{"formula": "hexagonal Li₂RuSi₃", "sg": "P6₃/mmc", "xc": "PBEsol with the coupling to phonons", "Sommerfeld constant γ [mJ/(mol K²)]": 17.88}